Q: What does r2SCAN give for MoRu7 (space group P-6m2)?
A: The CIELAB lightness L* is 86, the CIE a* is -1, the CIE 1976 b* coordinate is -1 and the C* is 1.

Task: estimate the r2SCAN result for BaYB12 (space group #123).
Answer: CIELAB lightness L* 53, CIE a* -6, CIE 1976 b* coordinate -12 and C* 13

Task: estimate the r2SCAN result for Ag5Zn4Ga (space group #123).
Answer: CIELAB lightness L* 87, CIE a* 2, CIE 1976 b* coordinate 3 and C* 4

Q: What does r2SCAN give for BaMg9Al2 (space group #141)?
A: The CIELAB lightness L* is 90, the CIE a* is 0.00, the CIE 1976 b* coordinate is -2 and the C* is 2.

Q: What does r2SCAN give for LaNiIrSn2 (space group P4/nmm)?
A: The CIELAB lightness L* is 77, the CIE a* is -1, the CIE 1976 b* coordinate is 9 and the C* is 9.

Task: estimate the r2SCAN result for Sr2CuAu3Ge4 (space group #115).
Answer: CIELAB lightness L* 75, CIE a* 8, CIE 1976 b* coordinate 12 and C* 14

Q: What does r2SCAN give for ScZn2Si2 (space group #12)?
A: The CIELAB lightness L* is 77, the CIE a* is 0.00, the CIE 1976 b* coordinate is 2 and the C* is 2.

Task: estimate the r2SCAN result for La3Mg7Ir4 (space group #12).
Answer: CIELAB lightness L* 79, CIE a* 1, CIE 1976 b* coordinate 1 and C* 1

Task: estimate the r2SCAN result for Hf2TiPtN (space group P4/mmm).
Answer: CIELAB lightness L* 74, CIE a* 2, CIE 1976 b* coordinate 0.00 and C* 2

Task: estimate the r2SCAN result for ScTa2Pt9 (space group #123).
Answer: CIELAB lightness L* 80, CIE a* -1, CIE 1976 b* coordinate -2 and C* 2

Task: estimate the r2SCAN result for Hf2TiNi3 (space group #59).
Answer: CIELAB lightness L* 76, CIE a* 1, CIE 1976 b* coordinate 3 and C* 3

Task: estimate the r2SCAN result for La2Ni5Si3 (space group Ibam).
Answer: CIELAB lightness L* 77, CIE a* 1, CIE 1976 b* coordinate 7 and C* 8